CsRb₂LaCl₆ (cesium rubidium lanthanum chloride) (space group R3)
functional: r2SCAN+rVV10
unit cell volume (hexagonal axes): 1160 Å³
number of atoms in the cell: 30